{"formula": "Zr4Ge3As4Te", "sg": "Pmm2", "xc": "r²SCAN", "net magnetic moment [μB per formula unit]": 0.00}
{"formula": "HfNZr", "sg": "P3m1, trigonal", "xc": "r²SCAN", "magnetic moment [μB per formula unit]": 0.21}
{"formula": "LiORb", "sg": "Pnma, orthorhombic", "xc": "r²SCAN", "magnetic moment per formula unit [μB]": 0.00}
{"formula": "GaInS₃", "sg": "Cmc2₁, orthorhombic", "xc": "optB86b-vdW", "net moment [μB/formula unit]": 0.00}